Q: What does r²SCAN give for Hf2Ta2O9 (space group C2/c)?
A: The formation energy per atom is -3.4 eV per atom.

Q: What does r²SCAN give for Ga₄Au₃Ca (space group #123)?
A: The formation energy per atom is -0.5 eV per atom.

Task: estimate the MACE-MPA-0+D3(BJ) (machine-learned potential) result for COS (space group #160).
Answer: formation energy per atom -0.7 eV per atom

Task: estimate the r2SCAN+rVV10 result for Yb₂EuSbBr₃ (space group #123).
Answer: formation energy per atom -1.8 eV per atom

Task: estimate the PET-OMAD-S (machine-learned potential) result for AlP (space group #136).
Answer: formation energy per atom -0.5 eV per atom
In experiments on AlP (F-43m), the formation enthalpy is -39.3 kcal/mol (298 K).

Task: estimate the r2SCAN+rVV10 result for C₁₅H₁₀ClFO₃S (space group #2).
Answer: formation energy per atom -0.2 eV per atom

Q: What does r²SCAN give for ZnAu₇Ca₂ (space group #115)?
A: The formation energy per atom is -0.5 eV per atom.

Q: What does r²SCAN give for CaNi4B4 (space group P42/n)?
A: The formation energy per atom is -0.3 eV per atom.

Q: What does r²SCAN give for ScZnO (space group #147)?
A: The formation energy per atom is -2.2 eV per atom.

Task: estimate the SevenNet-0 (machine-learned potential) result for InCuGa2O4 (space group P-6m2).
Answer: formation energy per atom -1.4 eV per atom

Task: estimate the r2SCAN+rVV10 result for Cu15Mg8Ge8NbTe32 (space group I-4).
Answer: formation energy per atom -0.3 eV per atom

Task: estimate the r2SCAN+rVV10 result for LiInSeS (space group R3m).
Answer: formation energy per atom -1.0 eV per atom

Q: What does GGA-PBEsol give for Cr₅Si (space group #65)?
A: The formation energy per atom is -0.2 eV per atom.

Q: What does r²SCAN give for RhBe₈Zn₇S₁₆ (space group #1)?
A: The formation energy per atom is -1.0 eV per atom.

Q: What does HSE06 give for Hf₄GeC₂P (space group #187) (remark: doubtful: it includes the strain energy of another functional's geometry)?
A: The formation energy per atom is -1.1 eV per atom.

Q: What does rev-vdW-DF2 give for Sn₂CaSrTeS₃ (space group #6)?
A: The formation energy per atom is -1.2 eV per atom.

Task: estimate the GGA-PBEsol result for CuMnYP₂ (space group #119) (remark: not the ground state).
Answer: formation energy per atom -0.8 eV per atom

Task: estimate the WC result for Pt₄Ta₃ (space group #139) (remark: doubtful: it includes the strain energy of another functional's geometry).
Answer: formation energy per atom -0.7 eV per atom

Q: What does r²SCAN give for PdHoLaSe₃ (space group #11)?
A: The formation energy per atom is -1.9 eV per atom.

Task: estimate the r2SCAN+rVV10 result for ZrKTe₂ (space group #160).
Answer: formation energy per atom -1.2 eV per atom

Q: What does r2SCAN+rVV10 give for Zn₂PbRb₂S₄ (space group #12)?
A: The formation energy per atom is -1.1 eV per atom.

Q: What does GGA-PBEsol give for Zn₂Pd (space group #225)?
A: The formation energy per atom is -0.2 eV per atom.

Task: estimate the r²SCAN result for Pb₃Pt₂PdEu₂La (space group #38).
Answer: formation energy per atom -0.9 eV per atom

Q: What does r2SCAN+rVV10 give for TmSeO₃Cl (space group #62)?
A: The formation energy per atom is -2.3 eV per atom.